- MoFe3B4 (P-1): r²SCAN cell volume 143.6 Å³, number of atoms in the cell 16
- Sb (elemental antimony) (P63/mmc): rev-vdW-DF2 cell volume (2 atoms) 57.32 Å³, volume per atom 28.66 Å³
- MgY2Pd3 (P4/mmm): r²SCAN+SOC cell volume (6 atoms) 117.8 Å³
- Rb2TlF3 (I4/mmm): r²SCAN+rVV10 cell volume (12 atoms) 257.9 Å³
- Cu2CaGeTe4 (I-42m): PBEsol+D3 cell volume 459.7 Å³, number of formula units Z 2
- Ru7Ir (Fmm2): r²SCAN cell volume (Z = 4) 434.2 Å³, volume per atom 13.57 Å³
- brookite titanium(IV) oxide (Pbca): PBEsol cell volume 256.0 Å³, number of formula units Z 8
- RhO2 (rhodium(IV) oxide) (P-3m1): r²SCAN cell volume 34.98 Å³, number of atoms in the cell 3, volume per atom 11.66 Å³